Computed values

Sr2LaInSe5 (space group Cmc2_1) was studied in r2SCAN+rVV10, where its excess energy of the non-polar reference phase over the polar crystal equals 77.5 meV/atom.